Calculations on negative charge carriers (e⁻) in 1:2 ordered perovskite barium magnesium niobium oxide with HSE06 with spin–orbit coupling yield an absolute Seebeck coefficient S(T = 900 K) at doping level N = 1e+18 cm⁻³ of -757 μV/K, an absolute Seebeck coefficient S(T = 900 K) at doping level N = 1e+19 cm⁻³ of -559 μV/K, an absolute Seebeck coefficient S(T = 900 K) at doping level N = 1e+20 cm⁻³ of -365 μV/K and an absolute Seebeck coefficient S(T = 900 K) at doping level N = 1e+21 cm⁻³ of -184 μV/K.